DFT results

r2SCAN predicts that AlMn4NbTi2 [P4/mmm] has a largest site-resolved magnetic moment of 2.36 Bohr magnetons, a saturation magnetisation μ_0M_s of 0.52 T and a magnitude of the spin polarisation of the Fermi-level density of states of 41 %.
PBEsol gives NiCrO3 [R-3] a second-order elastic constant C33 of 296.4 GPa, a second-order elastic constant C44 of 82.24 GPa, a maximum spin magnetic moment on a single atom of 1.488 Bohr magnetons, a Hill-averaged Poisson ratio of 0.329, a longitudinal wave velocity of the polycrystalline aggregate of 7.528 km s⁻¹ and a transverse sound velocity v_t of the polycrystalline aggregate of 3.804 km s⁻¹.